calcium metatantalate in C2/m, holes by HSE06 + spin-orbit coupling → absolute Seebeck coefficient S(T = 600 K) at doping level N = 1e+18 cm⁻³ 770 uV/K, absolute Seebeck coefficient S(T = 600 K) at doping level N = 1e+19 cm⁻³ 572 uV/K, absolute Seebeck coefficient S(T = 600 K) at doping level N = 1e+20 cm⁻³ 376 uV/K, absolute Seebeck coefficient S(T = 600 K) at doping level N = 1e+21 cm⁻³ 200 uV/K
cotunnite-type calcium fluoride, holes by r2SCAN + spin-orbit coupling (remark: The holes are so heavy that they may hop rather than move in bands, which the calculation assumes) → absolute Seebeck coefficient S(T = 600 K) at doping level N = 1e+18 cm⁻³ 874 uV/K, absolute Seebeck coefficient S(T = 600 K) at doping level N = 1e+19 cm⁻³ 675 uV/K, absolute Seebeck coefficient S(T = 600 K) at doping level N = 1e+20 cm⁻³ 477 uV/K, absolute Seebeck coefficient S(T = 600 K) at doping level N = 1e+21 cm⁻³ 283 uV/K
Ag2AsPSe4 in P1, electrons by r2SCAN + spin-orbit coupling → absolute Seebeck coefficient S(T = 600 K) at doping level N = 1e+18 cm⁻³ -653 uV/K, absolute Seebeck coefficient S(T = 600 K) at doping level N = 1e+19 cm⁻³ -456 uV/K, absolute Seebeck coefficient S(T = 600 K) at doping level N = 1e+20 cm⁻³ -272 uV/K, absolute Seebeck coefficient S(T = 600 K) at doping level N = 1e+21 cm⁻³ -116 uV/K
B36 C1 Mg3 Si9 in R3m, holes by r2SCAN + spin-orbit coupling (remark: The undoped crystal's own electrons and holes change the coefficient by 10 μV/K or more up to 10¹⁸ per cm³ at 900 K, and the second set's often at heavier doping and lower temperature too. Those values hang on the gap, and on giving electrons and holes the same relaxation time. r2SCAN usually makes a gap too narrow. HSE06 gives these bands a gap of 1.64 eV) → absolute Seebeck coefficient S(T = 600 K) at doping level N = 1e+18 cm⁻³ 664 uV/K, absolute Seebeck coefficient S(T = 600 K) at doping level N = 1e+19 cm⁻³ 466 uV/K, absolute Seebeck coefficient S(T = 600 K) at doping level N = 1e+20 cm⁻³ 270 uV/K, absolute Seebeck coefficient S(T = 600 K) at doping level N = 1e+21 cm⁻³ 93 uV/K